{"formula": "ordered Ti0.8Zr0.2Fe", "sg": "P4/mmm, no. 123", "case": "at p = 6 GPa", "xc": "PBEsol+DMFT", "electronic specific heat coefficient Cel/T [mJ/(mol K²)]": 2.408}